chalcopyrite ZnGeP2 (I-42d), Ge vacancy by r²SCAN with HSE06 band edges (remark: further charges may be stable) → transition level (4-/3-) above Ev 1.81 eV, transition level (4-/3-) below Ec 0.08 eV
Al2CuAgS4 (I-42m, no. 121), vacancy on the Al sublattice (V_Al) by DFT-HSE06 → donor level (0/+) above Ev 0.17 eV, donor level (0/+) below Ec 2.41 eV, triple acceptor level (3-/2-) above Ev 1.43 eV, triple acceptor level (3-/2-) below Ec 1.15 eV